Computed values

[r2SCAN with spin–orbit coupling] C30H22Cl2N2O4Pt (P-1): r²SCAN bandgap including SOC = 2.00 eV
[r2SCAN with spin–orbit coupling] CsRbAgBi (Ama2): r²SCAN bandgap including SOC = 0.94 eV
[r2SCAN with spin–orbit coupling] NaAg3HfSe4 (P-43m): r²SCAN bandgap including SOC = 1.56 eV
[r2SCAN with spin–orbit coupling] CsRbPdI4 (Pmmm): r²SCAN bandgap including SOC = 1.10 eV
[r2SCAN with spin–orbit coupling] CsCuHgSe2 (Cmme): r²SCAN bandgap including SOC = 1.51 eV
[r2SCAN with spin–orbit coupling] C8H9NO3 (P-1): r²SCAN bandgap including SOC = 2.72 eV
[r2SCAN with spin–orbit coupling] Ba2LaNbO6 (Fm-3m): r²SCAN bandgap including SOC = 3.57 eV
[r2SCAN with spin–orbit coupling] CsRbZnSn (P21/m): r²SCAN bandgap including SOC = 0.66 eV
[r2SCAN with spin–orbit coupling] Ba3Sn2P4 (P21/c): r²SCAN bandgap including SOC = 1.11 eV
[r2SCAN with spin–orbit coupling] C4H17N8O4PS2 (P-1): r²SCAN bandgap including SOC = 3.32 eV
[r2SCAN with spin–orbit coupling] BaSr3O4 (Cmmm): r²SCAN bandgap including SOC = 3.12 eV
[r2SCAN with spin–orbit coupling] RbLiTiCl6 (P312): r²SCAN bandgap including SOC = 2.61 eV
[r2SCAN with spin–orbit coupling] Ge3Cl5F (Cm): r²SCAN bandgap including SOC = 3.24 eV
[r2SCAN with spin–orbit coupling] C5H4INO (Pna21): r²SCAN bandgap including SOC = 3.48 eV
[r2SCAN with spin–orbit coupling] SrCa3La2Sb2O12 (P1): r²SCAN bandgap including SOC = 4.66 eV
[r2SCAN with spin–orbit coupling] InAsSe3 (Cmc21): r²SCAN bandgap including SOC = 0.87 eV